NaCa2IO6 (P21/c), at 300 K by DFT-r2SCAN -> lattice thermal conductivity 2.6 W/(m K), isotopically pure κ<sub>ph</sub> 2.6 W/(m K), lattice thermal conductivity at a grain size of 100 nm 2.1 W/(m K), lattice component of thermal diffusivity 1.0 mm²/s, C<sub>V</sub> per unit volume 2.51 MJ/(m³ K), specific-heat-weighted anharmonic phonon linewidth in percent of frequency 3.2
Cu<sub>2</sub>CdI<sub>3</sub>Br (Cm) by DFT-HSE06 -> computed E<sub>g</sub> (direct) 2.39 eV, computed E<sub>g</sub>^SOC 2.21 eV, computed spin-orbit-corrected direct band-gap energy 2.21 eV
CsMgAuSe<sub>2</sub> (Cmme) by TASK (remark: doubtful) -> hole effective mass m<sub>h</sub>* harmonically averaged over directions 0.631 m0
NiCoSe<sub>4</sub> (Pnma) by r²SCAN+DMFT at 600 K with a fixed double counting, paramagnetic -> DMFT spectral gap in the paramagnetic state 0.0 eV, mass enhancement m*/m from DFT+DMFT 1.30, Sommerfeld constant per formula unit calculated within DMFT 5.4 mJ/(mol K²), maximum instantaneous local moment along a single axis (DMFT) 1.30 Bohr magnetons, largest long-time local moment (z component, paramagnetic DMFT) 0.17 Bohr magnetons
SrCaAuGa (Amm2) by DFT-r2SCAN -> intensity reflection coefficient at 450 nm 41 %, intensity reflection coefficient at 550 nm 59 %, intensity reflection coefficient at 633 nm 65 %, intensity reflection coefficient at 650 nm 65 %
BaPd<sub>4</sub>Sb<sub>4</sub> (I4/m), (310) facet by DFT-r2SCAN -> vacuum work function 3.9 eV
Ca<sub>4</sub>Te<sub>2</sub>SeS (P2/m) by r²SCAN+rVV10 -> vibrational free energy F<sub>vib</sub> at T = 50 K 27 meV atom⁻¹, vibrational free energy F<sub>vib</sub> at T = 100 K 23 meV atom⁻¹, vibrational free energy F<sub>vib</sub> at T = 200 K 3 meV atom⁻¹, vibrational free energy F<sub>vib</sub> at T = 298 K -29 meV atom⁻¹, vibrational free energy F<sub>vib</sub> at T = 600 K -170 meV atom⁻¹, vibrational free energy F<sub>vib</sub> at T = 1000 K -417 meV atom⁻¹
ordered In0.125Al0.875N (No. 8), Dy substitutional on In by DFT-HSE06 -> no-phonon line energy for electron trapping by the defect in charge state +1 4.23 eV, reorganisation energy λ for electron capture by a centre of charge +1 0.77 eV, average vibrational quantum for electron capture by a centre of charge +1 71 meV, lower bound on the Huang–Rhys factor S for electron capture in charge state +1 10.8, classical ΔE<sub>b</sub> for nonradiative electron capture at charge +1 3.92 eV, luminescence band maximum for radiative capture of an electron by the defect with charge +1 3.46 eV